formula & space group & system & functional & remark & result \\
\hline
intermetallic Sr3Mg3Ag8 & Immm & - & r2SCAN & - & energy above hull 41 meV/atom; cohesive energy 2.60 eV/atom; states at Fermi level 0.38 per eV per atom; unenhanced Sommerfeld coefficient 12.5 mJ/(mol K²); density 6.02 g/cm³ \\
Ag2GeS3 & Cmc21 & - & r2SCAN & - & isochoric heat capacity (50 K) 55.8 J/(mol K); isochoric heat capacity (100 K) 91.8 J/(mol K); isochoric heat capacity (200 K) 126.0 J/(mol K); isochoric heat capacity (298 K) 137.4 J/(mol K); isochoric heat capacity (600 K) 146.4 J/(mol K); isochoric heat capacity (1000 K) 148.2 J/(mol K) \\
VSnSe3Te & Pm & - & PBEsol+DMFT & - & electronic heat capacity coefficient γ 17.250 mJ/(mol K²) \\
intermetallic Ba3Ag4Zn4 & Immm & - & r2SCAN & - & energy above hull 50 meV/atom; cohesive energy 2.36 eV/atom; states at Fermi level 0.58 per eV per atom; unenhanced Sommerfeld coefficient 15.1 mJ/(mol K²); density 6.30 g/cm³ \\
intermetallic La5Pt5Au2 & C2/m & - & r2SCAN & - & energy above hull 46 meV/atom; cohesive energy 5.69 eV/atom; states at Fermi level 0.56 per eV per atom; unenhanced Sommerfeld coefficient 16.0 mJ/(mol K²); density 11.59 g/cm³; formation energy with spin-orbit coupling -1.080 eV/atom \\
SrNiSiN & P4/nmm & - & PBEsol+DMFT & - & electronic heat capacity coefficient γ 3.084 mJ/(mol K²) \\
intermetallic Ti3CrPt12 & P4/mmm & - & r2SCAN & - & energy above hull 0.0 meV/atom; cohesive energy 6.15 eV/atom; states at Fermi level 0.52 per eV per atom; unenhanced Sommerfeld coefficient 19.5 mJ/(mol K²); density 17.52 g/cm³; formation energy with spin-orbit coupling -0.770 eV/atom \\
lanthanum ruthenium copper germanide (La3Ru2Cu2Ge4) & Immm & - & r2SCAN & - & energy above hull 14 meV/atom; cohesive energy 5.06 eV/atom; states at Fermi level 0.45 per eV per atom; unenhanced Sommerfeld coefficient 11.7 mJ/(mol K²); density 7.63 g/cm³ \\
iron cobalt boride (Fe2CoB2) & Immm & external pressure of 15 GPa & PBEsol+DMFT & - & electronic heat capacity coefficient γ 34.050 mJ/(mol K²) \\
neodymium nickel manganese oxide (Nd2NiMnO6) & P2_1/c & - & r2SCAN+U & - & vibrational entropy (50 K) 12 J/(mol K); vibrational entropy (100 K) 46 J/(mol K); vibrational entropy (200 K) 126 J/(mol K); vibrational entropy (298 K) 197 J/(mol K); vibrational entropy (600 K) 349 J/(mol K); vibrational entropy (1000 K) 471 J/(mol K) \\
titanium gold boride (TiAuB) & P-3m1 & - & PBEsol+DMFT & - & electronic heat capacity coefficient γ 2.904 mJ/(mol K²) \\
LiAuGe2Cl6 & Pa-3 & - & a learned potential, harmonic, at constant volume, without any electrons' part, on a structure that the potential relaxed and DFT didn't & - & harmonic heat capacity at 298 K by a learned potential 230 J/(mol K) \\
face-centered cubic Pd(311) surface & - & 3.5 Å thick & PBEsol+DMFT & - & electronic heat capacity coefficient γ 6.667 mJ/(mol K²) \\
intermetallic SmMgTl & P-62m & - & r2SCAN & 4f levels left out & states at Fermi level 0.10 per eV per atom; unenhanced Sommerfeld coefficient 0.72 mJ/(mol K²); density 7.98 g/cm³; states at Fermi level with spin-orbit coupling 0.07 per eV per atom \\
intermetallic Ti3RhPdIn3 & P-6 & - & r2SCAN & - & energy above hull 11 meV/atom; cohesive energy 4.35 eV/atom; states at Fermi level 0.72 per eV per atom; unenhanced Sommerfeld coefficient 13.52 mJ/(mol K²); density 8.09 g/cm³ \\
Fe71Ta17B12 glass & - & - & r2SCAN & a learned potential made the glass & vibrational entropy at 300 K 3.45 k_B per atom; zero-point energy 41.9 meV/atom \\
intermetallic NbRu4Al3 & P4/mmm & - & PBEsol+DMFT & - & electronic heat capacity coefficient γ 10.632 mJ/(mol K²) \\
BaAu2GeSe3S & P1 & - & r2SCAN+rVV10 & - & isochoric heat capacity (50 K) 92.0 J/(mol K); isochoric heat capacity (100 K) 142.4 J/(mol K); isochoric heat capacity (200 K) 179.2 J/(mol K); isochoric heat capacity (298 K) 189.6 J/(mol K); isochoric heat capacity (600 K) 196.8 J/(mol K); isochoric heat capacity (1000 K) 198.4 J/(mol K) \\
niobium germanide (Nb2Ge) & Fddd & - & a learned potential, harmonic, at constant volume, without any electrons' part, on a structure that the potential relaxed and DFT didn't & - & harmonic heat capacity at 298 K by a learned potential 69.6 J/(mol K) \\
zinc beryllium selenide (ZnBe2Se3) & Cc & - & r2SCAN & - & isochoric heat capacity (50 K) 30.0 J/(mol K); isochoric heat capacity (100 K) 69.0 J/(mol K); isochoric heat capacity (200 K) 109.2 J/(mol K); isochoric heat capacity (298 K) 127.2 J/(mol K); isochoric heat capacity (600 K) 143.4 J/(mol K); isochoric heat capacity (1000 K) 147.0 J/(mol K) \\
Ba5PdN & C2/c & - & r2SCAN & - & energy above hull 62 meV/atom; cohesive energy 3.12 eV/atom; states at Fermi level 0.58 per eV per atom; unenhanced Sommerfeld coefficient 9.52 mJ/(mol K²); density 3.70 g/cm³ \\
bismuth ruthenium oxide (Bi2RuO6) & P4_2/mnm & - & r2SCAN & - & energy above hull 67 meV/atom; cohesive energy 4.20 eV/atom; states at Fermi level 0.21 per eV per atom; unenhanced Sommerfeld coefficient 4.41 mJ/(mol K²); density 8.20 g/cm³; formation energy with spin-orbit coupling -0.991 eV/atom \\
PbHf(BO3)2 & R-3 & - & r2SCAN, harmonic & - & ratio of the lowest phonon gap's upper edge to its lower (1 if there is no gap) by r2SCAN 1.39; zero-point energy by r2SCAN 91.0 meV per atom; vibrational entropy at 298 K by r2SCAN 198 J/(mol K) \\
V6C5 & P3112 & - & PBEsol+DMFT at 600 K with a fixed double counting & - & magnetic ions' share of the states at the poorer edge of the gap by DMFT, taken as 0 if there is no gap or a wide band sets it 0.00 %; electronic heat capacity coefficient by DMFT 14.7 mJ/(mol K²) \\
FeSbS & P21/c & - & PET-OMAD-S (machine-learned potential) & - & lowest optical phonon at the zone centre (negative if imaginary) 104.0 cm⁻¹; mean linear thermal expansion coefficient at 300 K 9.025 10⁻⁶/K; mean Grüneisen parameter at 300 K 1.561; heat capacity at constant pressure at 300 K 66.63 J/(mol K); entropy at 298.15 K 73.08 J/(mol K) \\
Ni2Ir2GeSi & P4/mmm & - & PBEsol+DMFT & - & electronic heat capacity coefficient γ 11.250 mJ/(mol K²) \\
ScAu8Zn4 & I4/mmm & - & r2SCAN & - & energy above hull 56 meV/atom; cohesive energy 3.18 eV/atom; states at Fermi level 0.33 per eV per atom; unenhanced Sommerfeld coefficient 10.1 mJ/(mol K²); density 13.96 g/cm³; formation energy with spin-orbit coupling -0.319 eV/atom \\
intermetallic PdAg14Au & Amm2 & - & r2SCAN & - & energy above hull 6 meV/atom; cohesive energy 3.01 eV/atom; states at Fermi level 0.30 per eV per atom; unenhanced Sommerfeld coefficient 11.4 mJ/(mol K²); density 10.99 g/cm³; formation energy with spin-orbit coupling -0.030 eV/atom \\
intermetallic FeNiRuAl & F-43m & - & r2SCAN & - & energy above hull 24 meV/atom; cohesive energy 5.21 eV/atom; states at Fermi level 0.56 per eV per atom; unenhanced Sommerfeld coefficient 5.28 mJ/(mol K²); density 8.04 g/cm³ \\
calcium palladium tin antimonide (CaPd2SnSb) & P4/nmm & - & r2SCAN & - & energy above hull 53 meV/atom; cohesive energy 3.97 eV/atom; states at Fermi level 0.48 per eV per atom; unenhanced Sommerfeld coefficient 5.65 mJ/(mol K²); density 7.39 g/cm³; formation energy with spin-orbit coupling -0.751 eV/atom \\
scandium titanium nitride (Sc5Ti3N8) & R-3m & - & r2SCAN, harmonic & - & ratio of the lowest phonon gap's upper edge to its lower (1 if there is no gap) by r2SCAN 1; zero-point energy by r2SCAN 73.0 meV per atom; vibrational entropy at 298 K by r2SCAN 234 J/(mol K) \\
calcium ruthenium oxide (CaRu2O6) & Pnma & - & r2SCAN & - & vibrational entropy (50 K) 5.4 J/(mol K); vibrational entropy (100 K) 29.7 J/(mol K); vibrational entropy (200 K) 95.4 J/(mol K); vibrational entropy (298 K) 156.6 J/(mol K); vibrational entropy (600 K) 290.7 J/(mol K); vibrational entropy (1000 K) 400.5 J/(mol K) \\